crystal; space group; system; theory; result
monoclinic MgRhSi2; P2_1/m, No. 11; -; DFT (LDA); near-Fermi-level density of states (DOS, window half-width ≈ 0.2 eV) 0.332 states/eV per atom
W8Mo; I4/mmm; -; DFT (r2SCAN); "CIELAB lightness L* 79; CIELAB a* (+ red, − green) -1; b* value 3; CIELAB chroma 3"
Rb2CuVS4; Fddd; at 300 K; r2SCAN+rVV10; "50% quantile of the κL-weighted phonon frequency distribution 42 cm-1; 90% quantile of the κL-weighted phonon frequency distribution 153 cm-1"
tetragonal PdAg2Zn3; P4/mmm, No. 123; -; DFT (r2SCAN); "shear modulus of elasticity 28.8 GPa; Young's modulus 80.0 GPa; ν 0.39; ρ 9.55 g/cm³; bulk modulus (K) 118 GPa; A^U 8.9"